* LiBC in P63/mmc: PET-OMAD-S (machine-learned potential) unit-cell volume (Z = 2) 44.88 Å³, volume per atom 7.480 Å³
* WMoAuAl5 in Pmm2: DFT (LDA) unit-cell volume 117.6 Å³, number of atoms in the cell 8
* P2O3 in Fdd2: DFT-PBEsol unit-cell volume 721.3 Å³, number of formula units Z 8, volume per atom 18.03 Å³
* Zr2NbGe6 in C222: DFT-PBE unit-cell volume (Z = 2) 317.6 Å³